At the r2SCAN+rVV10 level, Cs2OsBr6 [Fm-3m] shows a unit cell volume (Z = 4) of 1184 Å³.

At the SG4 level, LaCsSTe [R3m] shows a unit cell volume (hexagonal axes, 12 atoms) of 433.3 Å³ and a volume per atom of 36.11 Å³.

According to PBEsol, CaCo2Ge2 [I4/mmm] has a cell volume V of 156.6 Å³ and a number of atoms in the cell of 10.

At the PET-MAD-S 1.6 (machine-learned potential) level, Mg2TeH2 [I4/mmm] shows a volume of the conventional unit cell (10 atoms) of 147.6 Å³.

At the r2SCAN+rVV10 level, Th5As4Te [R-3m] shows a unit cell volume (hexagonal axes) of 832.8 Å³ and a number of formula units Z of 3.

At the SevenNet-0 (machine-learned potential) level, wurtzite-stannite Ag2HgSnSe4 shows a unit-cell volume of 467.5 Å³ and a number of formula units Z of 2.

At the r²SCAN level, Fe21Al2B6 [Fm-3m] shows a cell volume V of 1217 Å³ and a number of atoms in the cell of 116.

At the SevenNet-0 (machine-learned potential) level, PbZn2SeTe2 [P3m1] shows a conventional cell volume of 191.2 Å³ and a number of atoms in the cell of 6.

At the PBEsol level, Ti2MoCu6 [P6/mmm] shows a conventional cell volume (Z = 1) of 113.8 Å³.

According to SevenNet-l3i5+D3(BJ) (machine-learned potential), SnPtS2Se2 [Pm] has a unit cell volume of 127.4 Å³ and a number of formula units Z of 1.

According to PBEsol, V2W2Mo3 [C2/m] has a volume of the unit cell (14 atoms) of 206.6 Å³.

At the MACE-MPA-0 (machine-learned potential) level, In2GaAlSe6 [P-6m2] shows a unit cell volume of 252.5 Å³ and a number of atoms in the cell of 10.

According to r²SCAN, CsCl-type HoMg has a cell volume V of 53.78 Å³, a number of atoms in the cell of 2 and a volume per atom of 26.89 Å³.

According to r²SCAN, Mg2CoAuN [P4/mmm] has a unit cell volume (Z = 1) of 68.25 Å³ and a volume per atom of 13.65 Å³.

According to WC, AgTlI2 [I4/mcm] has a unit cell volume of 508.8 Å³ and a number of formula units Z of 4.

According to r2SCAN+rVV10, SrGd2ThAs4 [P2/c] has a unit-cell volume of 433.9 Å³, a number of atoms in the cell of 16 and a volume per atom of 27.12 Å³.